First-principles data

KMgP (space group P4/nmm, no. 129) / HSE06 hybrid DFT / volume of the conventional unit cell 149.6 Å³ / number of formula units Z 2